compound & symmetry & system & functional & remark & result \\
\hline
BiSbS3 & Pnma & - & r2SCAN+rVV10 shifted to the HSE06 gap & - & RI at 589 nm (along a) 3.84; refractive index for 589 nm light polarised parallel to the b-axis 4.32; real part of the refractive index for E ∥ c at 589 nm 4.40 \\
SrLaAg₂Ge₂ (strontium lanthanum silver germanide) & P3̄m1, No. 164 & - & vdW-DF-cx & doubtful: it relaxed to a cell whose proportions differ from the given one's by over 8% & cell volume per atom 24.1 Å³/atom \\
CaTi₂O₅ (calcium titanium oxide) & Pmmn, No. 59 & - & DFT-PBEsol & - & net magnetic moment μ 0.00 μB/atom \\
CdZnSi₂P₄ & I4̄, No. 82 & tin at the phosphorus position (Sn_P) & r2SCAN, against HSE06's band edges & - & donor level below the CBM 1.45 eV; acceptor level position above E_v 1.28 eV; depth ΔE of the deepest defect level from the closer of E_c and E_v 0.85 eV \\